DFT results

Task: estimate the mTASK result for wurtzite MgSe (uniaxial strain ∥ [112̄0]: -0.75%).
Answer: calculated smallest direct gap 5.827 eV
Experiment gives unstrained MgSe (zincblende, F-43m) a band gap of 4.0 eV.

Task: estimate the r²SCAN+rVV10 result for Zn₂TeSe (No. 115).
Answer: mean linear thermal expansion (1000 K) 8.6 ppm/K and mean linear thermal expansion (1300 K) 8.6 ppm/K

Q: What does r2SCAN meta-GGA give for Cu₅AuZn₄ (No. 123)?
A: The states at the Fermi level per eV per atom of its element (Cu 3d) is 0.074, the states at the Fermi level per eV per atom of its element (Au 5d) is 0.081 and the states at the Fermi level per eV per atom of its element (Zn 3d) is 0.007.

Task: estimate the r²SCAN+rVV10 shifted to the HSE06 gap result for MgHg2Cd2Te5 (I-4m2).
Answer: calculated onset above band gap 0.05 eV, onset of direct absorption at 10 per μm 1.98 eV, direct absorption at 589 nm 13 per μm and efficiency of an ideal solar cell 0.5 μm thick by direct absorption 30.3 %